Crystal  Space group  Method  Distance to the convex hull [meV atom⁻¹]  E_coh [eV atom⁻¹]  Density of states at the Fermi level [per eV per atom]  Unrenormalised electronic heat capacity coefficient [mJ/(mol K²)]  Mass per unit volume [g/cm³]
Mg₈Sc₃  No. 166  r²SCAN  13  2.36  0.56  14.5  2.20